Computed values

HSE06+D3 run on CsGdCdSe3 in Cmcm finished: volume of the conventional unit cell (Z = 4) = 722.4 Å³
OFR2 run on Nb₅Si₃ in I4/mcm finished: unit-cell volume (32 atoms) = 510.7 Å³, volume per atom = 15.96 Å³
DFT-HSE06 run on Ba3Fe2S6 in I4/mmm (remark: not the ground state) finished: unit-cell volume = 568.2 Å³, number of atoms in the cell = 22
r2SCAN+rVV10 run on Ag₂MgSiSe₃S in Cm finished: volume of the conventional unit cell (16 atoms) = 381.8 Å³
r2SCANh run on ordered AgHg₀.₁₂₅Cd₁.₈₇₅AlS₄ in I4̄ finished: unit cell volume (128 atoms) = 2975 Å³
r2SCAN+rVV10 run on HfIn₂SiTe in P4/nmm finished: unit cell volume (10 atoms) = 230.4 Å³
DFT-PBEsol run on L10 NiPd in P4/mmm finished: unit cell volume (2 atoms) = 25.21 Å³, volume per atom = 12.60 Å³
DFT-HSE06 run on Sn₅Ge₂Si₃ in R3m finished: conventional cell volume (hexagonal axes) = 835.6 Å³, number of formula units Z = 3
PET-OMat-S (machine-learned potential) run on Ba2Zn7Ga in P-4m2 finished: unit-cell volume (10 atoms) = 228.3 Å³
DFT-PBE run on Ba2Te3 in I41md finished: unit-cell volume (Z = 4) = 796.5 Å³, volume per atom = 39.82 Å³
DFT-r2SCAN run on Ti2NiB3 in Cmcm finished: cell volume = 226.8 Å³, number of formula units Z = 4
DFT-r2SCAN run on Yb2MoN4 in Fddd finished: conventional cell volume (56 atoms) = 797.4 Å³
DFT-r2SCAN run on TaPtCuZn in F4̄3m finished: unit cell volume (Z = 4) = 234.4 Å³
DFT-PBE run on Lu₂CoGa₈ in P4/mmm finished: volume of the unit cell (Z = 1) = 194.3 Å³
DFT (LDA) run on Hf₂VB₆ in R3̄m finished: unit cell volume (hexagonal axes) = 241.7 Å³, number of atoms in the cell = 27
MACE-MPA-0 (machine-learned potential) run on NaMg₂AlSe₂S₂ in Fmm2 finished: unit cell volume = 801.1 Å³, number of formula units Z = 4
DFT-PBEsol run on Ag₅Sn in R32 finished: unit-cell volume (hexagonal axes) = 316.5 Å³, number of atoms in the cell = 18
MACE-MPA-0 (machine-learned potential) run on double perovskite Ba₂LuSbO₆ finished: volume of the unit cell (Z = 4) = 597.2 Å³
DFT (LDA) run on cubic SrHfO₃ finished: cell volume V (Z = 1) = 67.41 Å³
DFT-r2SCAN run on SnSi5N8 in Pm finished: volume of the unit cell (14 atoms) = 158.2 Å³
DFT-HSE06 run on CaLa₂ZrO₆ in P2₁/c finished: volume of the unit cell (20 atoms) = 290.6 Å³, volume per atom = 14.53 Å³
r2SCAN+rVV10 run on PbAg₂C₂O₆ in P3̄ finished: unit-cell volume = 154.5 Å³, number of atoms in the cell = 11
OFR2 run on ZrMo₂O₈ in C2/m (remark: doubtful: it relaxed to a cell whose proportions differ from the given one's by over 8%) finished: unit cell volume (Z = 2) = 323.1 Å³
DFT-HSE06 run on WFeCoSi in F4̄3m finished: unit cell volume = 193.8 Å³, number of atoms in the cell = 16, volume per atom = 12.11 Å³